Simulation summary

tetragonal Pd4ScZn5 (space group P4/mmm, no. 123) by DFT (r2SCAN) -> ρλ product along the least favorable axis 28.6 ×10⁻¹⁶ Ω m²